Calculations on glassy SnGaHfOx (Sn:Ga:Hf = 76:16:8) with r²SCAN with HSE06's shift (remark: a learned potential made the glass) yield a refractive index at 633 nm of 2.074.
Calculations on glassy BN (atomic ratio B:N = 50:50, density 2.188 g/cm³) with r²SCAN with HSE06's shift (remark: a learned potential made the glass; this method failed a lab check: refractive index) yield a refractive index at 633 nm of 1.978.
Calculations on glassy indium zinc oxide (In0.58Zn0.42O1.29) with r²SCAN with HSE06's shift (remark: a learned potential made the glass) yield a refractive index at 633 nm of 2.162.
With r²SCAN with HSE06's shift, we obtain for glassy Si0.708N0.292:H (11 at.% H, density 2.630 g/cm³) (remark: a learned potential made the glass; this method failed a lab check: refractive index) a refractive index at 633 nm of 3.342.